Compound  Space group  Method  Result
hexagonal perovskite Ba₃MgSb₂O₉  -  DFT (r2SCAN)  cell volume (Z = 2) 429.9 Å³
TaMn₂Pt₈ intermetallic  C2/m, monoclinic  DFT (r2SCAN)  unit cell volume 335.7 Å³; number of atoms in the cell 22